Computed values

Within r2SCAN meta-GGA, rhombohedral LiFePdF6 (space group R3) is found to have a volume of the unit cell (hexagonal axes, Z = 3) of 332.9 Å³.
RaGdCuO2(BO3) (space group P4bm) was studied in r²SCAN+U, where its unit-cell volume equals 230.9 Å³ and its number of formula units Z equals 2.
Within DFT (PBE), MgCr2O7 (space group Ama2) is found to have a unit cell volume of 1298 Å³, a number of atoms in the cell of 40 and a volume per atom of 32.44 Å³.
Rb2TeS (space group Pnma) was studied in r²SCAN+rVV10, where its unit-cell volume equals 570.6 Å³ and its number of formula units Z equals 4.
Within rev-vdW-DF2, VOCl (space group Pmmn) is found to have a cell volume (6 atoms) of 96.94 Å³.
Within GAM, cubic Zr4Rh4Sb3As (space group P-43m) is found to have a cell volume of 247.5 Å³ and a number of formula units Z of 1.
Within DFT (PBEsol), trigonal NaPbLaBr6 (space group P3) is found to have a unit-cell volume (9 atoms) of 252.0 Å³.
Within r2SCAN meta-GGA, monoclinic RbDyP2O7 (space group P21/c) is found to have a cell volume V of 711.5 Å³ and a number of formula units Z of 4.